DFT results

Pd3VCrBi4 (P63/mmc) by DFT (PBE) → cell volume V 385.9 Å³, number of formula units Z 2
hexagonal BaZrSe3 (P63/mmc) by PET-OMAD-S (machine-learned potential) → cell volume (Z = 2) 273.3 Å³
BaAu2SnS2Se2 (C2) by r2SCAN meta-GGA → unit cell volume 452.9 Å³, number of atoms in the cell 16, volume per atom 28.31 Å³
C$_{12}$H$_{19}$N$_3$O$_3$ (P2$_1$, no. 4) by r2SCAN+rVV10 → volume of the unit cell (74 atoms) 639.4 Å³
V$_5$Co (Cmmm, no. 65) by r2SCAN meta-GGA → cell volume V (Z = 2) 150.7 Å³
Fe$_8$Al (I4/mmm, no. 139) by r2SCAN meta-GGA → conventional cell volume 214.9 Å³, number of atoms in the cell 18, volume per atom 11.94 Å³
EuCa$_2$Sn$_4$ (Immm, no. 71) by r2SCAN meta-GGA → unit cell volume 432.3 Å³, number of atoms in the cell 14
La8P4Se2S (C2/m) by HSEsol → unit cell volume 846.6 Å³, number of formula units Z 2
Ru$_2$Rh$_3$ (C2/m, no. 12) by r2SCAN meta-GGA → conventional cell volume (10 atoms) 136.3 Å³
Sn3GeS4Se4 (P2/m) by PET-MAD-S 1.6+D3(BJ) (machine-learned potential) → cell volume V 285.6 Å³, number of formula units Z 1
Pt$_7$Sn$_3$ (C2/m, no. 12) by PET-OMat-S (machine-learned potential) → unit cell volume 346.8 Å³, number of atoms in the cell 20, volume per atom 17.34 Å³
Sr$_4$AuGa (P4/mmm, no. 123) by DFT (PBEsol) → volume of the conventional unit cell 211.0 Å³, number of formula units Z 1
CuTa2Se5 (Cmcm) by r2SCAN+rVV10 → unit-cell volume 721.9 Å³, number of formula units Z 4, volume per atom 22.56 Å³
Sc$_8$SbSi$_7$O$_{28}$ (Cm, no. 8) by r2SCAN0 → unit cell volume (88 atoms) 1016 Å³, volume per atom 11.55 Å³
PtAg3 (I4/mmm) by EAM (force field) → unit cell volume 126.8 Å³, number of atoms in the cell 8
Sn$_3$Si$_3$C$_4$Ge$_2$ (P3m1, no. 156) by rev-vdW-DF2 → cell volume V 201.3 Å³, number of atoms in the cell 12
beta-Ga2O3 (C2/m) by PET-OMat-S+D3(BJ) (machine-learned potential) → unit cell volume 216.0 Å³, number of formula units Z 4
L10 PtPd (P4/mmm) by TPSS → unit cell volume 30.12 Å³, number of atoms in the cell 2, volume per atom 15.06 Å³
Ba$_3$LaMn$_2$O$_8$ (Amm2, no. 38) by PBE+U → unit cell volume 417.8 Å³, number of atoms in the cell 28
MgTi2N2 (P-3m1) by vdW-DF-cx → volume of the unit cell (5 atoms) 74.00 Å³, volume per atom 14.80 Å³
SrMg2As2 (P-3m1) by MACE-MPA-0+D3(BJ) (machine-learned potential) → unit-cell volume (5 atoms) 121.9 Å³, volume per atom 24.39 Å³
NaLi2O9 (Imm2) by SCAN+rVV10 → cell volume V (24 atoms) 238.6 Å³
HfSnO4 (Pmmm) by DFT-LDA → volume of the unit cell 145.8 Å³, number of formula units Z 2
NbCrN (P4/nmm) by BEEF-vdW → unit cell volume 67.60 Å³, number of formula units Z 2